Simulation summary

1. orthorhombic MgCuP (space group No. 62), electron transport: HSE06 + spin-orbit coupling maximum S²σ/τ at 900 K for abs(S) ≥ 100 μV/K 24 ×10¹⁰ W/(m K² s)
2. Ba2Ge5N8 (space group Pmn21), electrons: r2SCAN + spin-orbit coupling maximum S²σ/τ at 900 K for abs(S) ≥ 100 μV/K 11 ×10¹⁰ W/(m K² s)
3. rhombohedral ZnC2S2O6F6 (space group No. 148), free holes: r2SCAN + spin-orbit coupling max. power factor/τ (T = 300 K) 19 ×10¹⁰ W/(m K² s), max. power factor/τ (T = 600 K) 27 ×10¹⁰ W/(m K² s), max. power factor/τ (T = 900 K) 32 ×10¹⁰ W/(m K² s)
4. hexagonal Dy(OH)3 (space group P63/m), electrons: r2SCAN + spin-orbit coupling max. power factor/τ (T = 300 K) 3.1 ×10¹⁰ W/(m K² s), max. power factor/τ (T = 600 K) 8.2 ×10¹⁰ W/(m K² s), max. power factor/τ (T = 900 K) 14 ×10¹⁰ W/(m K² s)
5. ZrCuSiAs-type LaZnAsO, electron transport: HSE06 + spin-orbit coupling max. power factor/τ (T = 300 K) 2.8 ×10¹⁰ W/(m K² s), max. power factor/τ (T = 600 K) 10 ×10¹⁰ W/(m K² s), max. power factor/τ (T = 900 K) 24 ×10¹⁰ W/(m K² s)
6. tetragonal Sr2TeF2 (space group No. 139), electron transport: HSE06 + spin-orbit coupling max. power factor/τ (T = 300 K) 10 ×10¹⁰ W/(m K² s), max. power factor/τ (T = 600 K) 23 ×10¹⁰ W/(m K² s), max. power factor/τ (T = 900 K) 37 ×10¹⁰ W/(m K² s)
7. tetragonal Ca3BN3 (space group No. 123), electron transport: r2SCAN + spin-orbit coupling (remark: The undoped crystal's own electrons and holes change the coefficient by 10 μV/K or more up to 10¹⁸ per cm³ at 900 K, and the second set's often at heavier doping and lower temperature too. Those values hang on the gap, and on giving electrons and holes the same relaxation time. r2SCAN usually makes a gap too narrow. HSE06 gives these bands a gap of 1.32 eV) maximum S²σ/τ at 300 K for abs(S) ≥ 100 μV/K 2.6 ×10¹⁰ W/(m K² s), maximum S²σ/τ at 600 K for abs(S) ≥ 100 μV/K 9.1 ×10¹⁰ W/(m K² s)
8. anti-Ruddlesden-Popper Ba4Bi2O, electron transport: r2SCAN + spin-orbit coupling (remark: The undoped crystal's own electrons and holes change the coefficient by 10 μV/K or more up to 10¹⁸ per cm³ at 600 K and up to 10¹⁹ at 900 K, and the second set's often at heavier doping and lower temperature too. Those values hang on the gap, and on giving electrons and holes the same relaxation time. r2SCAN usually makes a gap too narrow. HSE06 gives these bands a gap of 0.48 eV) maximum S²σ/τ at 300 K for abs(S) ≥ 100 μV/K 2.2 ×10¹⁰ W/(m K² s), maximum S²σ/τ at 600 K for abs(S) ≥ 100 μV/K 6.0 ×10¹⁰ W/(m K² s)
9. monoclinic Cu2HfS3 (space group No. 11), electron transport: HSE06 + spin-orbit coupling max. power factor/τ (T = 300 K) 14 ×10¹⁰ W/(m K² s), max. power factor/τ (T = 600 K) 23 ×10¹⁰ W/(m K² s), max. power factor/τ (T = 900 K) 29 ×10¹⁰ W/(m K² s)
10. cubic Cs2MgFe(CN)6 (space group No. 225), electron transport: r2SCAN + spin-orbit coupling max. power factor/τ (T = 300 K) 26 ×10¹⁰ W/(m K² s), max. power factor/τ (T = 600 K) 46 ×10¹⁰ W/(m K² s), max. power factor/τ (T = 900 K) 52 ×10¹⁰ W/(m K² s)
11. tetragonal Ag2HgSiTe4 (space group No. 121), free holes: r2SCAN + spin-orbit coupling (remark: The undoped crystal's own electrons and holes change the coefficient by 10 μV/K or more up to 10¹⁸ per cm³ at 300 K, up to 10¹⁹ at 600 K and up to 10²⁰ at 900 K, and the second set's often at heavier doping and lower temperature too. Those values, of which some even have their sign reversed, hang on the gap, and on giving electrons and holes the same relaxation time. r2SCAN usually makes a gap too narrow. HSE06 gives these bands a gap of 0.48 eV) maximum S²σ/τ at 300 K for abs(S) ≥ 100 μV/K 5.0 ×10¹⁰ W/(m K² s), maximum S²σ/τ at 600 K for abs(S) ≥ 100 μV/K 25 ×10¹⁰ W/(m K² s)
12. Pt2CuAl (space group P4/mmm), holes: r2SCAN + spin-orbit coupling (remark: The undoped crystal's own electrons and holes change the coefficient by 10 μV/K or more up to 10²¹ per cm³ at 300 K, up to 10²¹ at 600 K and up to 10²¹ at 900 K, and the second set's often at heavier doping and lower temperature too. Those values hang on the overlap, and on giving electrons and holes the same relaxation time) max. power factor/τ (T = 300 K) 1.2 ×10¹⁰ W/(m K² s), max. power factor/τ (T = 600 K) 3.9 ×10¹⁰ W/(m K² s), max. power factor/τ (T = 900 K) 6.6 ×10¹⁰ W/(m K² s)
13. tetragonal DyCuOSe (space group No. 129), electron transport: HSE06 hybrid DFT maximum S²σ/τ at 600 K for abs(S) ≥ 100 μV/K 5.7 ×10¹⁰ W/(m K² s)
14. monoclinic AgHgPS4 (space group No. 7), electron transport: HSE06 + spin-orbit coupling maximum S²σ/τ at 300 K for abs(S) ≥ 100 μV/K 2.2 ×10¹⁰ W/(m K² s), maximum S²σ/τ at 600 K for abs(S) ≥ 100 μV/K 5.8 ×10¹⁰ W/(m K² s), maximum S²σ/τ at 900 K for abs(S) ≥ 100 μV/K 11 ×10¹⁰ W/(m K² s)
15. monoclinic Na2W4O13 (space group No. 12), free holes: r2SCAN + spin-orbit coupling max. power factor/τ (T = 300 K) 10 ×10¹⁰ W/(m K² s), max. power factor/τ (T = 600 K) 20 ×10¹⁰ W/(m K² s), max. power factor/τ (T = 900 K) 29 ×10¹⁰ W/(m K² s)
16. orthorhombic Y2P4O13 (space group No. 20), free holes: HSE06 + spin-orbit coupling max. power factor/τ (T = 300 K) 8.0 ×10¹⁰ W/(m K² s), max. power factor/τ (T = 600 K) 9.8 ×10¹⁰ W/(m K² s), max. power factor/τ (T = 900 K) 9.3 ×10¹⁰ W/(m K² s)
17. Cs2TlBiF6 (space group Fm-3m), holes: r2SCAN + spin-orbit coupling max. power factor/τ (T = 300 K) 2.5 ×10¹⁰ W/(m K² s), max. power factor/τ (T = 600 K) 6.9 ×10¹⁰ W/(m K² s), max. power factor/τ (T = 900 K) 12 ×10¹⁰ W/(m K² s)
18. rhombohedral NaDyS2 (space group No. 166), electron transport: r2SCAN + spin-orbit coupling max. power factor/τ (T = 300 K) 12 ×10¹⁰ W/(m K² s), max. power factor/τ (T = 600 K) 34 ×10¹⁰ W/(m K² s), max. power factor/τ (T = 900 K) 62 ×10¹⁰ W/(m K² s)
19. orthorhombic CaNb2O4 (space group No. 57), electron transport: HSE06 + spin-orbit coupling max. power factor/τ (T = 300 K) 15 ×10¹⁰ W/(m K² s), max. power factor/τ (T = 600 K) 31 ×10¹⁰ W/(m K² s), max. power factor/τ (T = 900 K) 45 ×10¹⁰ W/(m K² s)
20. rhombohedral CsPt2Se3 (space group No. 166), free holes: r2SCAN + spin-orbit coupling (remark: The undoped crystal's own electrons and holes change the coefficient by 10 μV/K or more up to 10¹⁹ per cm³ at 900 K, and the second set's often at heavier doping and lower temperature too. Those values, of which some even have their sign reversed, hang on the gap, and on giving electrons and holes the same relaxation time. r2SCAN usually makes a gap too narrow. HSE06 gives these bands a gap of 1.59 eV) max. power factor/τ (T = 300 K) 11 ×10¹⁰ W/(m K² s), max. power factor/τ (T = 600 K) 20 ×10¹⁰ W/(m K² s), max. power factor/τ (T = 900 K) 25 ×10¹⁰ W/(m K² s)
21. β-RuP4, electron transport: HSE06 + spin-orbit coupling max. power factor/τ (T = 300 K) 17 ×10¹⁰ W/(m K² s), max. power factor/τ (T = 600 K) 38 ×10¹⁰ W/(m K² s), max. power factor/τ (T = 900 K) 53 ×10¹⁰ W/(m K² s)
22. tetragonal ordered Sr0.5Ca0.5O (space group No. 123), free holes: r2SCAN + spin-orbit coupling max. power factor/τ (T = 300 K) 42 ×10¹⁰ W/(m K² s), max. power factor/τ (T = 600 K) 100 ×10¹⁰ W/(m K² s), max. power factor/τ (T = 900 K) 140 ×10¹⁰ W/(m K² s)
23. Sr5Sn2P6 (space group Pbam), electrons: HSE06 + spin-orbit coupling maximum S²σ/τ at 300 K for abs(S) ≥ 100 μV/K 2.5 ×10¹⁰ W/(m K² s), maximum S²σ/τ at 600 K for abs(S) ≥ 100 μV/K 12 ×10¹⁰ W/(m K² s)
24. monoclinic CaBO2(OH) (space group No. 14), electron transport: HSE06 + spin-orbit coupling max. power factor/τ (T = 300 K) 3.0 ×10¹⁰ W/(m K² s), max. power factor/τ (T = 600 K) 8.5 ×10¹⁰ W/(m K² s), max. power factor/τ (T = 900 K) 16 ×10¹⁰ W/(m K² s)